r²SCAN+U predicts that Sr4Fe3MoO12 (Im-3m) has a cell volume (Z = 2) of 482.8 Å³. BEEF-vdW gives InAlCl6 (C2) a cell volume (16 atoms) of 424.3 Å³ and a volume per atom of 26.52 Å³. r²SCAN predicts that orthorhombic RuMoNb6 (No. 47) has a cell volume (8 atoms) of 136.4 Å³. r²SCAN gives trigonal Sn2AgAu (No. 156) a cell volume (Z = 3) of 276.7 Å³ and a volume per atom of 23.06 Å³. PET-OMAD-S (machine-learned potential) gives CdSnSe2 (P4/mmm) a cell volume (4 atoms) of 96.54 Å³. r²SCAN+rVV10 gives orthorhombic C2H4N3O4PZn (No. 29) a cell volume (Z = 4) of 624.6 Å³. PBEsol predicts that trigonal GaInBP3 (No. 156) has a cell volume (Z = 1) of 112.6 Å³. r²SCAN gives triclinic RhCaF7 (No. 2) a cell volume of 244.6 Å³ and a number of formula units Z of 2. r²SCAN+rVV10 gives tetragonal PtNi2Fe (No. 123) a cell volume (8 atoms) of 97.12 Å³ and a volume per atom of 12.14 Å³. r²SCAN gives rhombohedral Sc4K3S8 (No. 166) a cell volume (hexagonal axes) of 1089 Å³ and a number of formula units Z of 3. r²SCAN predicts that cubic InCo2Sc (No. 225) has a cell volume (Z = 4) of 246.6 Å³. r²SCAN+rVV10 gives monoclinic VSrCsS4 (No. 11) a cell volume (Z = 2) of 397.7 Å³. PBEsol gives InAgRb2Cl6 double perovskite a cell volume of 1094 Å³, a number of atoms in the cell of 40 and a volume per atom of 27.35 Å³. r²SCAN+D3(BJ)+SOC gives trigonal Ga2Cu2YLa (No. 164) a cell volume (Z = 1) of 121.7 Å³. r²SCAN gives Zn2HgTe3 (P1) a cell volume (Z = 2) of 333.6 Å³. PET-OMat-S (machine-learned potential) gives CuPbAsO4 (P-1) a cell volume of 235.0 Å³ and a number of formula units Z of 2. r²SCAN+rVV10 predicts that orthorhombic Ce2KS6 (No. 71) has a cell volume of 450.7 Å³ and a number of atoms in the cell of 18. PBEsol gives orthorhombic Pt5PdGe3 (No. 38) a cell volume of 272.7 Å³ and a number of formula units Z of 2. MACE-MPA-0 (machine-learned potential) gives rhombohedral NbTaLiNaO6 (No. 146) a cell volume (hexagonal axes) of 378.2 Å³ and a number of atoms in the cell of 30. PBEsol predicts that monoclinic In4NAs2Bi (No. 8) has a cell volume (16 atoms) of 427.2 Å³. LDA predicts that monoclinic aluminium monoselenide (AlSe) (No. 12) has a cell volume (Z = 4) of 197.1 Å³ and a volume per atom of 24.64 Å³. r²SCAN+rVV10 gives NaLiIn2I4 (P2/m) a cell volume of 281.7 Å³, a number of formula units Z of 1 and a volume per atom of 35.21 Å³. HSE06+D3 predicts that monoclinic BaAs2H8 (No. 12) (remark: doubtful: it relaxed to a cell whose proportions differ from the given one's by over 8%) has a cell volume of 363.4 Å³, a number of formula units Z of 2 and a volume per atom of 16.52 Å³. r²SCAN+rVV10 gives monoclinic InAuMgSe3 (No. 8) a cell volume (Z = 2) of 323.5 Å³.